DFT results

At the MACE-MPA-0+D3(BJ) (machine-learned potential) level, MgZnSSe (space group P3m1) shows a unit cell volume of 90.56 Å³, a number of formula units Z of 1 and a volume per atom of 22.64 Å³.

At the PBEsol level, RhLaMgSi2 (space group I-4m2, no. 119) shows a unit cell volume of 183.7 Å³ and a number of formula units Z of 2.